Crystal, Space group, Functional, Result
C5H3Cl2HgI2As, #15, MACE-MPA-0+D3(BJ) (machine-learned potential), unit cell volume 2445 Å³; number of atoms in the cell 112
Pt2RhO6, #58, r²SCAN, unit cell volume 191.0 Å³; number of atoms in the cell 18; volume per atom 10.61 Å³
Cs2Hg6S7, #102, GGA-PBEsol, unit cell volume (Z = 2) 810.3 Å³
LiZn2ScSe4, I-42m, r²SCAN, unit cell volume (16 atoms) 389.1 Å³; volume per atom 24.32 Å³
WSSe, #187, DFT-LDA, unit cell volume 109.4 Å³; number of atoms in the cell 6
Sc4SiGeS2, P2/m, r2SCAN-L, unit cell volume 153.7 Å³; number of formula units Z 1
Pd2Ge, #194, GGA-PBEsol, unit cell volume (6 atoms) 87.81 Å³; volume per atom 14.64 Å³
LuPd2Si2, #139, r²SCAN, unit cell volume 165.5 Å³; number of formula units Z 2
Sr2InTaO6, C2/m, SevenNet-0+D3(BJ) (machine-learned potential), unit cell volume 272.2 Å³; number of formula units Z 2; volume per atom 13.61 Å³
TaNbVMo, #216, r²SCAN, unit cell volume (16 atoms) 263.7 Å³
antiperovskite Sc3InN, #221, r²SCAN, unit cell volume (Z = 1) 88.92 Å³
SrO4, C2/c, r²SCAN, unit cell volume 247.2 Å³; number of atoms in the cell 20